DFT results

* amorphous Mo60W40: r²SCAN (remark: a learned potential made the glass; some cells are partly ordered; not converged) thermopower S at room temperature 2.2 μV K⁻¹